Calculated properties

As₂CuMn₂O₈ [P-1, triclinic] was studied in r²SCAN+U, where its antiferromagnetic transition temperature equals 60 K, its magnetic transition temperature from mean-field theory (MFT) equals 119 K, its Curie–Weiss temperature equals -53 K, its magnon energy bandwidth equals 88 meV, its highest magnon speed equals 2.0 km s⁻¹ and its min. magnon speed equals 0.26 km s⁻¹.
BaNi3(CO3)4 [R32] was studied in r²SCAN+U (remark: Some of its fitted couplings may be false, so none of these values can be relied on), where its antiferromagnetic transition temperature equals 6.3 K, its magnetic transition temperature from mean-field theory (MFT) equals 9.2 K, its Curie–Weiss temperature equals -2.9 K, its magnon energy bandwidth equals 2.8 meV and its highest magnon speed equals 0.73 km s⁻¹.
Cl₄I₂Rb₂W [I4/mmm, tetragonal] was studied in r²SCAN+U+rVV10, where its antiferromagnetic transition temperature equals 21 K, its magnetic transition temperature from mean-field theory (MFT) equals 28 K, its Curie–Weiss temperature equals -28 K, its magnon energy bandwidth equals 7.1 meV, its highest magnon speed equals 5.8 km s⁻¹ and its min. magnon speed equals 4.0 km s⁻¹.
Cl₈Mn₂NaTl₃ [P-3m1, trigonal] was studied in r²SCAN+U+rVV10, where its antiferromagnetic transition temperature equals 0.90 K, its magnetic transition temperature from mean-field theory (MFT) equals 2.6 K, its Curie–Weiss temperature equals -7.3 K and its magnon energy bandwidth equals 0.45 meV.
Ca₂HLiMn₂O₁₅Si₅ [P-1, triclinic] was studied in r²SCAN+U, where its antiferromagnetic transition temperature equals 5.2 K, its magnetic transition temperature from mean-field theory (MFT) equals 7.9 K, its Curie–Weiss temperature equals -2.8 K, its magnon energy bandwidth equals 1.1 meV, its highest magnon speed equals 0.39 km s⁻¹ and its min. magnon speed equals 0.15 km s⁻¹.
Within r²SCAN+U, FrZnMnF6 [Imma] is found to have an antiferromagnetic transition temperature of 25 K, a magnetic transition temperature from mean-field theory (MFT) of 94 K, a Curie–Weiss temperature of -88 K, a magnon energy bandwidth of 13 meV, a highest magnon speed of 6.8 km s⁻¹ and a min. magnon speed of 1.3 km s⁻¹.
CuMnGaSe3 [Cm] was studied in DFT (r2SCAN), where its antiferromagnetic transition temperature equals 34 K, its magnetic transition temperature from mean-field theory (MFT) equals 161 K, its Curie–Weiss temperature equals -181 K, its magnon energy bandwidth equals 18 meV and its highest magnon speed equals 11 km s⁻¹.
Within DFT (r2SCAN), Co₄P₂Sc [P4₂/mnm, tetragonal] is found to have an antiferromagnetic transition temperature of 450 K, a magnetic transition temperature from mean-field theory (MFT) of 625 K, a Curie–Weiss temperature of 357 K, a magnon energy bandwidth of 605 meV, a highest magnon speed of 43 km s⁻¹ and a min. magnon speed of 32 km s⁻¹.